{"compound": "rock-salt barium polonide", "method": "HSE06+D3", "calculated min. direct gap [eV]": 2.43, "calculated fundamental gap including spin–orbit effects [eV]": 1.14, "mass density [g/cc]": 6.62, "energy above the convex hull of competing phases [meV atom⁻¹]": -280, "measured": "density = 6.3 g/cm³ (halite type)"}